Computed values

With r²SCAN, we obtain for MnCm6Si2S14 (P3) a highest spin moment in any atom-centred sphere of 6.71 μB.
With r²SCAN, we obtain for Cr3ScMg2S8 (R-3m) a highest spin moment in any atom-centred sphere of 2.79 μB.
Calculations on WVSr2O6 (C2/m) with r²SCAN+U yield a highest spin moment in any atom-centred sphere of 1.49 μB.
With r²SCAN, we obtain for Mn9NbZr2 (R-3m) a highest spin moment in any atom-centred sphere of 3.33 μB.
With r²SCAN, we obtain for GaMn6ZrGe5 (P-6m2) a highest spin moment in any atom-centred sphere of 2.46 μB and an energy of the most stable non-altermagnetic spin configuration with respect to the most stable altermagnetic one of -74 meV per magnetic atom.
With r²SCAN, we obtain for Ti2YGe2 (I4/mmm) a highest spin moment in any atom-centred sphere of 0.72 μB.
With r²SCAN+rVV10, we obtain for Gd4SiCl6 (Pbam) a highest spin moment in any atom-centred sphere of 7.07 μB and an energy of the most stable non-altermagnetic spin configuration with respect to the most stable altermagnetic one of -9.7 meV per magnetic atom.
Calculations on Pd3NiSe6 (R3) with r²SCAN yield a highest spin moment in any atom-centred sphere of 0.46 μB.